crystal & space group & method & result \\
\hline
rhombohedral TlPrS2 & R-3m, rhombohedral & MACE-MPA-0 (machine-learned potential) & volume of the conventional unit cell (hexagonal axes, 12 atoms) 349.0 Å³ \\
Ti3MoWRh & I4/mmm & PET-OMat-S (machine-learned potential) & unit cell volume 374.1 Å³; number of formula units Z 4 \\
tetragonal Au2ZnO4 & I4_1/a, tetragonal & r2SCAN meta-GGA & volume of the unit cell (Z = 4) 336.1 Å³ \\
cubic InGe & F-43m, cubic & DFT (PBEsol) & volume of the conventional unit cell (8 atoms) 227.2 Å³ \\
rutile RhO2 & - & DFT (PBEsol) & unit cell volume 61.38 Å³; number of atoms in the cell 6; volume per atom 10.23 Å³ \\
Ba2CuSe3 & Immm & HISS & cell volume (Z = 2) 361.2 Å³; volume per atom 30.10 Å³ \\
trigonal TiMo3V2N6 & P3m1, trigonal & PET-OMat-S (machine-learned potential) & unit cell volume 114.9 Å³; number of atoms in the cell 12 \\
orthorhombic Cd2InPN4 & Pmn2_1, orthorhombic & PET-OMat-S (machine-learned potential) & cell volume V (16 atoms) 221.7 Å³; volume per atom 13.86 Å³ \\